Calculated properties

V3Os3GeSi2 in Ima2, orthorhombic | DFT (PBE) (remark: another spin order may be lower) | net magnetic moment: 1.8 μB/formula unit
HgInSbTe in I212121, orthorhombic | DFT (r2SCAN) | net magnetic moment: 0.00 μB/formula unit
AlBN2 in Cmc21, orthorhombic | DFT (r2SCAN) | net magnetic moment: 0.00 μB/formula unit
YBr3 in R-3, rhombohedral | HSE06+D3 | net magnetic moment: 0.00 μB/formula unit
Fe3PdP in Pm-3m, cubic | HSE12 (remark: another spin order may be lower) | net magnetic moment: 9.24 μB/formula unit
ScIn in P4/mmm, tetragonal | r2SCAN+rVV10 | net magnetic moment: 0.00 μB/formula unit
Nd2SnS5 in Pbam | DFT (PBE) (remark: 4f moments left out) | net magnetic moment: 0.00 μB/formula unit
KNaIn2S4 in R-3m | DFT (r2SCAN) | net magnetic moment: 0.00 μB/formula unit
AgCu6VMo5O24 in P1 | r2SCAN+U (remark: the magnetic order is undecided) | net magnetic moment: 0.00 μB/formula unit
Co3CuIn4 in P3m1 | HISS (remark: another spin order may be lower) | net magnetic moment: 6.20 μB/formula unit
CdGe6Si2S in R3m, rhombohedral | DFT (r2SCAN) | net magnetic moment: 0.00 μB/formula unit
K3InP2 in Ibam, orthorhombic | HSEsol | net magnetic moment: 0.00 μB/formula unit
CuMnO4 in C2/c, monoclinic | DFT (r2SCAN) | net magnetic moment: 0.00 μB/formula unit
CrMo2BO6 in Pnma, orthorhombic | r2SCAN+U | net magnetic moment: 0.00 μB/formula unit
Cr3AgO8 in C2/m, monoclinic | TASK (remark: other calculations of this phase find no net moment) | net magnetic moment: 3.0 μB/formula unit
Fe4Rh in I4/m, tetragonal | r2SCAN-L | net magnetic moment: 11.48 μB/formula unit